Computed values

Q: What does r²SCAN give for ordered ZnSe0.5S0.5 in P-4m2, No. 115?
A: The S11 + S12 at 0 K is 11.5 1/TPa, the elastic compliance S13 at 0 K is -6.73 1/TPa and the elastic compliance S33 at 0 K is 18.2 1/TPa.

Task: estimate the r²SCAN result for Ru7IrO16 in Immm, No. 71.
Answer: elastic compliance S11 at 0 K 2.32 1/TPa, elastic compliance S22 at 0 K 2.35 1/TPa, elastic compliance S33 at 0 K 2.47 1/TPa, elastic compliance S12 at 0 K 0.13 1/TPa, elastic compliance S13 at 0 K -0.86 1/TPa and elastic compliance S23 at 0 K -0.87 1/TPa